First-principles data

r2SCAN+rVV10 run on Cs2NiVSe4 [#15] finished: mean atomic volume = 30.6 Å^3/atom
DFT (r2SCAN) run on BaMg2PtGe [I4mm] finished: mean atomic volume = 23.7 Å^3/atom